We ran SCAN on NaPbRhH₆ in F-43m and found that its E_f is -0.15 eV/atom.

We ran r2SCAN meta-GGA on Au₄InSb in Cm and found that its E_f is -0.06 eV/atom.

When BaLaSc2O6 in Fm-3m is calculated with SevenNet-l3i5 (machine-learned potential), the E_f is -3.06 eV/atom.

When CdGe2O5 in P-1 is calculated with r2SCAN+rVV10, the E_f is -1.77 eV/atom.

When Ca₄HfAs₄ in C2/m is calculated with r2SCAN meta-GGA, the E_f is -1.26 eV/atom.

When K₂NaIrF₆ in Fm-3m is calculated with r2SCAN meta-GGA, the E_f is -2.54 eV/atom.

We ran r2SCAN meta-GGA on YbNi₂Ge in P6₃/mmc and found that its E_f is -0.51 eV/atom.

When Al₄P₂AsSb in I-4 is calculated with DFT (PBEsol), the E_f is -0.39 eV/atom.

We ran r2SCAN+rVV10 on RbTiICl₄ in C2/m and found that its E_f is -1.82 eV/atom.

When Ti3SiC2 in P63/mmc is calculated with r2SCAN meta-GGA, the E_f is -0.93 eV/atom.

When K₉Co₇O₁₆ in C2 is calculated with r2SCAN+U, the E_f is -1.37 eV/atom.

When Hf₃B in Pnma is calculated with r2SCAN meta-GGA, the E_f is -0.30 eV/atom.